Within r²SCAN, CeOSe (No. 129) is found to have an electron effective mass in the ab plane of 9.9 m_0 and an electron effective mass along c of 20 m_0.
Al2PtHf6 (No. 189) (-2% biaxial strain parallel to (11-20)) was studied in SevenNet-0 (machine-learned potential), where its cell volume per atom equals 20 Å^3/atom.
InCu2Ba2 (No. 71) was studied in PET-OMat-S (machine-learned potential) (remark: doubtful: it relaxed to a cell whose proportions differ from the given one's by over 8%), where its minimum optical phonon frequency ω_min at the Γ point (imaginary modes negative) equals 26.33 1/cm.
Within r²SCAN, Fe3Rh2 (P4/mmm) is found to have a mean Bader charge on iron atoms of 0.45 e and a mean Bader charge on rhodium atoms of -0.68 e.
Within WC, ordered Zn0.75Hg0.25S (No. 215) is found to have a ΔH_f of -0.7 eV atom⁻¹.
C13H9NOS (No. 4) was studied in r2SCAN+rVV10, where its electric field gradient (EFG) V_zz at oxygen nuclei equals -16.9 ×10²¹ V/m², its quadrupole asymmetry parameter for oxygen equals 0.05, its size of the O NMR quadrupolar coupling C_Q equals 10.4 MHz, its highest zero-field quadrupole resonance frequency of the O nuclei equals 3.13 MHz, its electric field gradient (EFG) V_zz at nitrogen nuclei equals -9.12 ×10²¹ V/m² and its quadrupole asymmetry parameter for nitrogen equals 0.05.
NaLi5F6 (C2/m) was studied in r²SCAN, where its electric field gradient (EFG) V_zz at sodium nuclei equals 0.21 ×10²¹ V/m², its quadrupole asymmetry parameter for sodium equals 0.97, its size of the Na NMR quadrupolar coupling C_Q equals 0.517 MHz and its highest zero-field quadrupole resonance frequency of the Na nuclei equals 0.296 MHz.
Within r2SCAN+U, VMg2O3 (No. 71) is found to have a single-crystal elastic constant C11 of 326 GPa, a single-crystal elastic constant C12 of 80.3 GPa, a single-crystal elastic constant C13 of 96.1 GPa, a single-crystal elastic constant C22 of 350 GPa, a single-crystal elastic constant C23 of 85.4 GPa and a single-crystal elastic constant C33 of 358 GPa.
Within r²SCAN, Er2TbNa3O6 (No. 12) is found to have a mean Bader charge on sodium atoms of 0.86 e, a mean Bader charge on terbium atoms of 2.09 e, a mean Bader charge on erbium atoms of 2.11 e and a mean Bader charge on oxygen atoms of -1.48 e.
Within r2SCAN+rVV10, HgCs2OH (No. 11) is found to have an imaginary part of the dielectric constant due to interband transitions at 0.5 eV of 9.6, an imaginary part of the dielectric constant due to interband transitions at 0.75 eV of 9.4, an imaginary part of the dielectric constant due to interband transitions at 1 eV of 5.0, an imaginary part of the dielectric constant due to interband transitions at 1.25 eV of 2.4, an imaginary part of the dielectric constant due to interband transitions at 1.5 eV of 1.2 and an imaginary part of the dielectric constant due to interband transitions at 2 eV of 1.2.
AlInSe3 (No. 36) was studied in r2SCAN + spin-orbit coupling, where its r²SCAN bandgap including SOC equals 1.58 eV.
Cu2ZnAl2Se5 (Cm) was studied in optPBE-vdW, where its reciprocal of the direction-averaged inverse hole effective mass equals 0.669 m_0.
Within r²SCAN, ZnNiHf (No. 189) is found to have a single-crystal elastic constant C11 of 216 GPa, a single-crystal elastic constant C12 of 112 GPa, a single-crystal elastic constant C13 of 140 GPa, a single-crystal elastic constant C33 of 172 GPa and a single-crystal elastic constant C44 of 83.8 GPa.
Within r²SCAN, a neutral Y vacancy (V_Y) in YSi3 (No. 139) (Wyckoff position 4d at (0, 0.5, 0.25), in the Y-rich limit) is found to have a formation energy E_f of 2.7 eV.
Mg3SiO (No. 15) was studied in r2SCAN+rVV10, where its cell volume per atom equals 19 Å^3/atom.
TiPdS2 (P-6m2) was studied in MACE-MPA-0 (machine-learned potential), where its bulk elastic modulus equals 80 GPa.
Within r²SCAN, PtNiBaGe2 (No. 119) is found to have a Ba 5d projected DOS at the Fermi level (states/eV per Ba atom) of 0.44, a Ni 3d projected DOS at the Fermi level (states/eV per Ni atom) of 0.75, a Pt 5d projected DOS at the Fermi level (states/eV per Pt atom) of 0.38, a Ge 4s projected DOS at the Fermi level (states/eV per Ge atom) of 0.054 and a Ge 4p projected DOS at the Fermi level (states/eV per Ge atom) of 0.47.
GaScMnS4 (No. 62) was studied in r²SCAN, where its electric field gradient (EFG) V_zz at manganese nuclei equals 2.18 ×10²¹ V/m², its quadrupole asymmetry parameter for manganese equals 0.99, its size of the Mn NMR quadrupolar coupling C_Q equals 17.4 MHz, its highest zero-field quadrupole resonance frequency of the Mn nuclei equals 4.60 MHz, its electric field gradient (EFG) V_zz at scandium nuclei equals 1.17 ×10²¹ V/m² and its quadrupole asymmetry parameter for scandium equals 0.89.
Within r2SCAN with HSE06 band edges, Te on Cu's site in Cu10Te4S13 (Cm) (site 2a at 0 0 0) is found to have a zero-phonon energy for electron capture at a centre of charge +1 of 0.78 eV, a Franck–Condon shift for electron capture at charge +1 of 0.44 eV, an average phonon energy for electron capture in charge state +1 of 15 meV, a S (Huang–Rhys, lower bound) for e⁻ capture at q = +1 of 30.4 and a classical ΔE_b for nonradiative electron capture at charge +1 of 0.06 eV.
Holes in ordered Mg0.25Cd0.25Zn0.5S (No. 121) was studied in r2SCAN + spin-orbit coupling, where its Seebeck coefficient (1e+18 cm⁻³ doping, 600 K) equals 718 μV K⁻¹, its Seebeck coefficient (1e+19 cm⁻³ doping, 600 K) equals 520 μV K⁻¹, its Seebeck coefficient (1e+20 cm⁻³ doping, 600 K) equals 325 μV K⁻¹ and its Seebeck coefficient (1e+21 cm⁻³ doping, 600 K) equals 148 μV K⁻¹.
Within optB88-vdW+SOC, AlRuMn (No. 129) (cell parameters taken from MnFeAl) is found to have a N(E) within ~0.2 eV of E_F of 0.974 states/eV per atom.
Within r²SCAN, Ag3SiCl2F6 (No. 12) is found to have a Cl magnetic moment of 0.12 μ_B.
Pb3Cd3LaCe (No. 115) (+2.4% biaxial strain parallel to (100)) was studied in r²SCAN (remark: doubtful), where its N(E) within ~0.2 eV of E_F equals 1.102 states/eV per atom.
melt-quenched amorphous In0.63Sn0.23Si0.08W0.06O1.74 was studied in r2SCAN+rVV10 (remark: a learned potential made the glass; this method failed its lab check; its conductivities tend to be low), where its Allen-Feldman thermal conductivity at 300 K equals 0.704 W m⁻¹ K⁻¹ and its thermal diffusivity a (T = 300 K) equals 0.296 mm²/s.
A N atom occupying an O lattice site (N_O) in V2SnSrO8 (No. 15) (8f site at (0.23, 0.23, 0.21), most favorable growth conditions for the defect) was studied in r2SCAN with HSE06 band edges (remark: further charges may be stable), where its formation energy with the Fermi level at midgap equals 4.20 eV.
Within r2SCAN+rVV10, NpLiCl5 (No. 15) is found to have an effective hole mass along a direction tilted 11° from the c axis of 6.9 m_0, a hole mass along the b-axis of 7.4 m_0 and a valence-band hole effective mass at an angle of 11° to the reciprocal axis a* of 23 m_0.
A Sn atom occupying a Bi lattice site (Sn_Bi) in bismuth thiophosphate (BiPS4) (No. 73) (on the 8e position, fractional coordinates 0, 0.25, 0.11) was studied in r2SCAN+rVV10 with HSE06 band edges, where its transition level (1+/1-) above E_v equals 1.06 eV and its transition level (1+/1-) below E_c equals 1.22 eV.
Within GGA-PBEsol, ordered CaPb2Se1.5S1.5 (No. 10) is found to have an electron effective mass of 0.20 m_0.
Within r2SCAN+rVV10 with HSE06 band edges, a film of NaO(10-10) on InNbO4(110), fit 2 is found to have a valence band step from InNbO4 to NaO of 2.74 eV and a conduction band step from InNbO4 to NaO of 1.85 eV.
Within r²SCAN, CuBeAlSi2S7 (P31) is found to have a modulus of rigidity (G) of 27 GPa and a Young's modulus of 69 GPa.
Within r²SCAN, Hf3Zr3TaOs2 (I4mm) is found to have a bulk elastic modulus of 139 GPa.
K3TlSe2O6 (No. 147) was studied in r²SCAN, where its m_h (∥ ab) equals 0.72 m_0 and its c-axis hole effective mass equals 2.2 m_0.